First-principles data

r2SCAN+D3(BJ) predicts that a sheet of BiSbTe3 in R3m (3 layers) has a cleavage energy of 0.3 J/m2. rVV10 gives a sheet of ordered MoS1.2Se0.8 in Cm (2 layers) a cleavage energy of 0.5 J/m2. r2SCAN+D3(BJ)-ATM gives a sheet of AlPSiS in P3m1 (3 layers) a cleavage energy of 0.3 J/m2. rVV10 gives a sheet of ScBi4SbTe9 in Cm (2 layers) a cleavage energy of 0.4 J/m2.